Computed values

Crystal	Symmetry	Case	Method	Width of the acceptor-related luminescence band at room temperature [eV]	Total Huang-Rhys (HR) factor of the defect centre
Na4Zn3S5	Pnma	P on S's site	r²SCAN	0.44	22.4